Calculations on Mg6HfS8 (Fm-3m) with r²SCAN yield a CBM effective mass of 0.88 m₀. Calculations on BeSnAsP (Cc) with r²SCAN yield a CBM effective mass of 0.35 m₀. With r2SCAN and r2SCAN+rVV10, we obtain for YPS4 (P-1) a highest LO frequency of the IR-active modes of 633 cm^-1. With r2SCAN+rVV10, we obtain for the (201) surface plane of As2TeSe2 (C2/m) (top layer Se, then Se and AsTe, from the bulk band edges) a surface ionization energy of 5.23 eV. With r²SCAN, we obtain for K2Pd(CO3)2 (C2/m) an effective mass of holes in the b direction of 1.5 m₀ and a hole effective mass along [001] of 50 m₀. Calculations on Ta3Ga2N (P4_132) with r²SCAN yield a mean atoms-in-molecules (AIM) basin volume for Ta of 14.8 Å^3, a mean atoms-in-molecules (AIM) basin volume for Ga of 15.3 Å^3 and a mean atoms-in-molecules (AIM) basin volume for N of 9.9 Å^3. Calculations on ordered In0.25Al0.75P0.25Sb0.75 (R3m) (uniaxial strain ε = -1% along [11-20]) with r²SCAN yield a lowest ω_opt(Γ) (< 0 if imaginary) of 41.92 cm^-1. Calculations on Ta8InTe (P4/nmm) with r2SCAN+rVV10 yield a formation enthalpy of -0.05 eV atom⁻¹. With r²SCAN, we obtain for Ti3CoN (Cmcm) a V/N of 12.6 Å³/atom. Calculations on ScMn5Pt6 (Cmmm) with r²SCAN yield a V/N of 15.2 Å³/atom. Calculations on CaNi8F24 (R32) (wavelength: 555, thickness: 200) with r²SCAN yield a difference in reflectivity between polarization directions at a wavelength of 555 nm of 1 points. With r²SCAN, we obtain for LaRuAsF (P4/nmm) a shear modulus G of 56.3 GPa, a modulus of elasticity of 146 GPa, a Poisson's ratio (μ) of 0.29, a density ρ of 7.73 g/cm^3 and an incompressibility K of 113 GPa.